Nb3VSe8 [P-6m2] | SCAN+rVV10 (remark: doubtful) | unit cell volume (12 atoms) 260.1 Å³
orthorhombic GeC7 [#38] | PET-OMat-S (machine-learned potential) | unit cell volume 116.5 Å³ | number of atoms in the cell 16
tetragonal KNaGa2Te4 [#97] | rev-vdW-DF2 | cell volume 481.8 Å³ | number of atoms in the cell 16
hexagonal CaTe [#194] | DFT-PBEsol | unit-cell volume (4 atoms) 126.1 Å³ | volume per atom 31.52 Å³